DFT results

[SevenNet-0+D3(BJ) (machine-learned potential)] Al₂Se₅ in No. 12, -3% [010] uniaxial strain: E(ε) − E(0) = 5.092 meV atom⁻¹, axial stress under uniaxial loading (tensile positive) = -2.184 GPa
[PET-OMat-S+D3(BJ) (machine-learned potential)] kesterite Cu2ZnSnSe4 in I-4, +1.5% biaxial strain in the (110) plane: E(ε) − E(0) = 3.444 meV atom⁻¹, mean in-plane stress σ∥ (positive = tensile) = 1.594 GPa
[PBEsol] In4Al2PSb5 in P3m1, +3% biaxial strain in the (0001) plane: E(ε) − E(0) = 16.52 meV atom⁻¹, mean in-plane stress σ∥ (positive = tensile) = 2.709 GPa
[PBEsol] β-TeO₃, biaxially strained by +1.6% in the (101̄0) plane, cell otherwise fixed: E(ε) − E(0) = 5.619 meV atom⁻¹, mean in-plane stress σ∥ (positive = tensile) = 4.663 GPa
[PBEsol] cubic Li₃Sb, biaxially strained by +3% in the (001) plane, cell otherwise fixed: E(ε) − E(0) = 6.470 meV atom⁻¹, mean in-plane stress σ∥ (positive = tensile) = 1.955 GPa
[r2SCAN+rVV10] RuPd₅ in No. 189, -1.5% [112̄0] uniaxial strain: E(ε) − E(0) = 2.126 meV atom⁻¹, axial stress under uniaxial loading (tensile positive) = -3.051 GPa
[PBEsol] HP3-SiS₂, under biaxial strain of +1.6% in the (100) plane: E(ε) − E(0) = 2.390 meV atom⁻¹, mean in-plane stress σ∥ (positive = tensile) = 1.077 GPa
[PBEsol] InAl₂N₃ in No. 156, under biaxial strain of +0.75% in the (101̄0) plane: E(ε) − E(0) = 1.422 meV atom⁻¹, mean in-plane stress σ∥ (positive = tensile) = 2.505 GPa
[PBEsol] SiGe₃O₈ in No. 81, under biaxial strain of -1.2% in the (001) plane: E(ε) − E(0) = 0.490 meV atom⁻¹, mean in-plane stress σ∥ (positive = tensile) = -0.415 GPa
[PBEsol] Ag₆GeSO₈ in No. 141, biaxially strained by +1% in the (001) plane, cell otherwise fixed: E(ε) − E(0) = 1.110 meV atom⁻¹, mean in-plane stress σ∥ (positive = tensile) = 1.726 GPa
[r²SCAN] Mg3ZnO4 in P3m1, -1% uniaxial strain along [0001]: E(ε) − E(0) = 0.609 meV atom⁻¹, axial stress under uniaxial loading (tensile positive) = -1.640 GPa
[PBEsol+D3] wurtzite AlSb, under biaxial strain of +0.75% in the (0001) plane: E(ε) − E(0) = 1.062 meV atom⁻¹, mean in-plane stress σ∥ (positive = tensile) = 0.914 GPa
[PET-OMat-S (machine-learned potential)] MgGeP₂ in No. 115, -0.5% [100] uniaxial strain: E(ε) − E(0) = 0.229 meV atom⁻¹, axial stress under uniaxial loading (tensile positive) = -0.580 GPa
[LAK] CuAlSnSe₄ in No. 82, under biaxial strain of -2% in the (001) plane: E(ε) − E(0) = 4.164 meV atom⁻¹, mean in-plane stress σ∥ (positive = tensile) = -1.205 GPa
[MACE-MPA-0 (machine-learned potential)] Cs₂ZnF₅ in No. 123, under biaxial strain of +1% in the (001) plane: E(ε) − E(0) = 0.533 meV atom⁻¹, mean in-plane stress σ∥ (positive = tensile) = 0.352 GPa
[MACE-MPA-0 (machine-learned potential)] Lu₄Ir₂AgAuC₂ in No. 139, +2.25% shear, axes [100] and [001]: E(ε) − E(0) = 1.042 meV atom⁻¹, shear stress component = 0.820 GPa